DFT results

1. hexagonal chromium disilicide, bismuth-for-silicon substitution (BiSi), 1 in every 18 substituted: DFT (LDA) total magnetization of the cell 0.926 μB, largest single-site spin moment (m$_{max}$) 0.211 μB
2. C13H11BF2N2O in P-1: r2SCAN+rVV10 average Bader volume of C 10.5 Å^3, average Bader volume of H 6.2 Å^3, average Bader volume of B 1.1 Å^3, average Bader volume of O 14.6 Å^3, average Bader volume of N 13.8 Å^3, average Bader volume of F 17.1 Å^3
3. K$_2$ZrBr$_2$Cl$_4$ in C2/m: r2SCAN+rVV10 d$_{NN}$(Zr–Cl) 2.47 Å, d$_{NN}$(Zr–Br) 2.63 Å, d$_{NN}$(K–Cl) 3.25 Å
4. Pd2Au2Zn5 in P-1: DFT (r2SCAN) d$_{NN}$(Pd–Zn) 2.58 Å, d$_{NN}$(Au–Zn) 2.63 Å
5. MgScInTe3 in Cmcm: r2SCAN+rVV10 Te 5s-band center vs. VBM (occupied states) -10.90 eV, 5p-projected electron count per Te site in the occupied bands 4.8, Te 5p-band center vs. VBM (occupied states) -2.41 eV
6. Sc$_2$HfLi in P4/mmm: MACE-MPA-0 (machine-learned potential) elastic constant C$_{44}$ 33.36 GPa, ν$_H$ 0.215, polycrystalline longitudinal sound velocity 3.899 km s⁻¹, transverse acoustic velocity v$_T$ in polycrystalline form 2.350 km s⁻¹, θ$_D$^el 273.6 K
7. CaAuSn in Imm2: DFT (r2SCAN) elastic modulus c$_{11}$ 141 GPa, elastic modulus c$_{12}$ 29.7 GPa, elastic modulus c$_{13}$ 63.0 GPa, elastic modulus c$_{22}$ 75.4 GPa, elastic modulus c$_{23}$ 33.4 GPa, elastic modulus c$_{33}$ 134 GPa
8. BaLa$_2$Se$_4$ in Cmcm: hybrid DFT (HSE06) theoretical direct band gap 2.16 eV, theoretical electronic band gap E$_g$ with SOC included 1.92 eV